DFT results

* SrNaP (P-62m): DFT (PBEsol) (remark: doubtful) average ε_∞ 7.953, polarization-averaged long-wavelength refractive index 2.820
* Y2C (R-3m), -1.5% uniaxial strain along [0001]: DFT (r2SCAN) in-plane ρ_0 × λ (⊥ c) 17.74 10⁻¹⁶ Ω m², c-axis resistivity–mean free path product 48.05 10⁻¹⁶ Ω m², strain energy 1.785 meV per atom, uniaxial stress (tension positive) -1.707 GPa
* Pt4LaRb (R-3m), (0001) facet: r²SCAN+rVV10 E_surf 0.72 J/m^2
* zinc tungstate (C2/c), two-dimensional (2D) nanosheet, 2-layer slab: PBE+D3(BJ) cleaving energy 0.37 J/m^2
* Ga3TlGe4Te4 (Cm), two-dimensional (2D) nanosheet, 1 layer thick: PET-OMat-S+D3(BJ) (machine-learned potential) cleaving energy 0.32 J/m^2
* ruthenium dioxide (P42/mnm): DFT (r2SCAN) density ρ 7.03 g/cm3, decomposition energy (negative if stable) -208 meV per atom, cohesive energy 5.19 eV per atom; vs observed: density = 6.97 g/cm³ (rutile), cohesive energy = 5.02 eV per atom (heats of formation)
* Cs2KGaF6 (Fm-3m): DFT (PBE) volume 19.2 A^3/atom
* CsCl-type IrTm: DFT (r2SCAN) (remark: 4f moments left out) maximum magnetic moment on an individual atom 0.18 μB, J_s 0.00 T, absolute value of the spin polarization at E_F 0.0 %, energy of the lowest non-ferromagnetic order relative to the ferromagnetic state -3 meV per magnetic atom